Computed values

According to r²SCAN + SOC, electrons in Ag2CdGeTe2Se2 (C2) (remark: The undoped crystal's own electrons and holes change the coefficient by 10 μV/K or more up to 10¹⁸ per cm³ at 600 K and up to 10¹⁹ at 900 K, and the second set's often at heavier doping and lower temperature too. Those values hang on the gap, and on giving electrons and holes the same relaxation time. r2SCAN usually makes a gap too narrow. HSE06 gives these bands a gap of 0.67 eV) has a S at carrier concentration 1e+18 cm⁻³ and T = 600 K of -202 uV/K, a S at carrier concentration 1e+19 cm⁻³ and T = 600 K of -127 uV/K and a S at carrier concentration 1e+20 cm⁻³ and T = 600 K of -94 uV/K.

According to SevenNet-l3i5 (machine-learned potential), In4LuSc3 (I4/mmm) (remark: without LO-TO splitting) has a highest Γ-point phonon frequency of 183 cm^-1.

According to DFT-r2SCAN, alpha-Cl3NY2 has a strongest IR peak position of 432 cm^-1, a highest infrared intensity among the vibrational modes of 1496 km/mol, an IR intensity summed over all modes of 3734 km/mol and a max. polar LO freq. of 609 cm^-1.

At the DFT-r2SCAN level, Cs2HoO4Tm (P-3m1) shows an electron effective mass m* of 0.47 m₀.

According to PBEsol+D3(BJ), carbon dioxide phase I (at 0.5 GPa) has a theoretical min. direct gap of 6.828 eV.

At the DFT-r2SCAN level, Eu2FeH6 (Fm-3m) shows a depth of the opposite-spin VBM below the overall VBM of 1.63 eV and an energy separation between the spin-up and spin-down conduction band minima of 0.24 eV.

At the DFT-HSE06 level, AlCu2O2Se2Y (P4mm) (lattice fixed to that of YScCu2O2Se2) (remark: doubtful) shows a theoretical band-gap energy of 0.41 eV.

According to DFT-r2SCAN, Os2Ru2Sn2TaY (P-4m2) (temperature: 300) has a c-axis lattice thermal conductivity at room temperature from the Boltzmann transport equation with r2SCAN of 8.18 W/m-K and a r2SCAN isotope effect P = (κ_pure − κ_nat)/κ_nat on the lattice thermal conductivity at room temperature of 6.3 %.

At the DFT-r2SCAN level, Al2CN2W (P3m1) shows a minimum plasma energy over polarizations of 0.02 eV, an intermediate-to-maximum principal plasma frequency ratio of 1, a solar absorptivity of a planar surface of 61 %, a localised surface plasmon Q factor (−ε1/ε2) for 555 nm light of 0.00 and a reflectivity at 555 nm of 17 %.

At the DFT-r2SCAN level, Ag2GeHfO5 (Pnma) shows a volumetric mass density of 7.63 g/cc, a ΔE vs. competing phases of 105 meV per atom and a cohesion energy of 5.18 eV atom⁻¹.

At the DFT-r2SCAN level, BNbRu (P-62m) shows a magnetic polarization J of 0.038 T and a spin polarization of the density of states at the Fermi level of 8 %.

At the r²SCAN+U shifted to the HSE06 gap level, MgO10P2V2 (P1) shows a theoretical onset energy in excess of the band gap Eg of 0.14 eV, a threshold energy for direct absorption of 10 per micrometer of 4.45 eV, a 589 nm absorption coefficient due to k-conserving transitions of 0.00 per μm and a theoretical maximum power conversion efficiency of a 0.5 μm thick solar cell from direct absorption of 8.9 %.

According to DFT-PBEsol, L12 FeNi3 (Pm-3m) has a magnetic moment per atom of 1.19 μB per atom. Experimentally, FeNi3 (Pm-3m) has a saturation moment per atom of 1.22 μB (single crystal, 300 K, atomically ordered, volume magnetization).

According to TASK, Fe2O6Sr (P-31m) (remark: not the ground state; doubtful) has an electron effective mass m* of 3.56 m₀.

At the DFT-r2SCAN level, Ni4Si4Th3 (Immm) shows an average energy of a set of vacancies of 2.31 eV.

At the DFT-r2SCAN level, La2Ga2Al (C2/m) shows a principal EFG component Vzz at the Al site of 0.55 ×10²¹ V/m², an asymmetry parameter of the electric field gradient at Al of 0.76, a magnitude of CQ(Al) of 1.95 MHz and a frequency of the uppermost Al NQR line of 0.536 MHz.